DFT results

formula  space group  functional  mass-specific isochoric heat capacity at 298 K [J g⁻¹ K⁻¹]
monoclinic KBe₂B₃O₇  C2/c  r2SCAN  0.883
monoclinic Fe₂PdO₅  C2/c  r2SCAN+U  0.499
orthorhombic BaSrMgP₂  Cmc2₁  r2SCAN+rVV10  0.374
cubic CoAlCr₄S₈  F-43m  r2SCAN  0.551
4H-SiC  -  r2SCAN  0.660
monoclinic SmTiO₃Cl  C2/m  r2SCAN  0.426
rhombohedral LiSbF₆  R-3  r2SCAN  0.660
monoclinic BaCo₃(P₂O₇)₂  P2₁/c  r2SCAN+U  0.550
trigonal LiMnVF₆  P321  r2SCAN+U  0.828
cubic ordered Mg₀.₇₅Cd₀.₂₅Se  P-43m  r2SCAN+rVV10  0.370
stannite CuZn₂InS₄  I-42m  r2SCAN  0.415
Na2Ta4O11  R-3c  r2SCAN  0.343
Ag6MgF8  R-3  r2SCAN  0.418
Li4GeO4  Cmcm  r2SCAN  0.952
orthorhombic C₂H₈Cl₂MnN₄O₂  Iba2  r2SCAN+rVV10  0.962
tetragonal YBi(PO₄)₂  I-4m2  r2SCAN  0.415
half-Heusler LiCdAs  F-43m  r2SCAN  0.360
monoclinic Na₂PdO₃  C2/m  r2SCAN  0.587
orthorhombic Li₃GaSiO₅  Pna2₁  r2SCAN  0.849
cubic Zn₄OS₃  P-43m  r2SCAN  0.472
wurtzite CdTe  P63mc  r2SCAN+rVV10  0.203
monoclinic MnAsO₄  P2₁/c  r2SCAN+U  0.549
In2S3  Cmc21  r2SCAN+rVV10  0.350
monoclinic Sr₆Sb₂AsP  P2₁/c  r2SCAN+rVV10  0.276